## LiLaPd$_2$Ge$_2$ (P$\bar{3}$m1)
HSE06 results
calculated energy gap: 0.00 eV

## urea (CH$_4$ON$_2$) (P$\bar{4}$2$_1$m)
r2SCAN+rVV10 results
effective mass of electrons: 0.77 m0